Computed values

## Hf<sub>2</sub>NbAl [P4/mmm, tetragonal]
r²SCAN, harmonic results
upper edge divided by lower edge of the lowest-frequency gap in the r2SCAN phonon spectrum (set to 1 without a gap): 1.38
E<sub>ZPE</sub> (r2SCAN): 28.2 meV per atom
vibrational entropy S<sub>vib</sub> at 298 K (r2SCAN): 146.4 J/(mol K)

## Cr3Mn3Ni16Si7 [R3m]
r2SCAN results
energy above the convex hull: 0.0 meV per atom
energy of cohesion: 4.86 eV atom⁻¹
density of states at the Fermi energy: 0.57 per eV per atom
γ<sub>band</sub>: 38.9 mJ/(mol K²)
D<sub>calc</sub>: 7.19 g cm⁻³

## LaPd2Zn5 [Immm]
r2SCAN results
energy above the convex hull: 72 meV per atom
energy of cohesion: 2.90 eV atom⁻¹
density of states at the Fermi energy: 0.43 per eV per atom
γ<sub>band</sub>: 8.16 mJ/(mol K²)
D<sub>calc</sub>: 7.88 g cm⁻³

## MnSi2 [I4/mmm], (001) surface, 7.3 Å film
PBEsol+DMFT results
γ<sub>el</sub>: 15.657 mJ/(mol K²)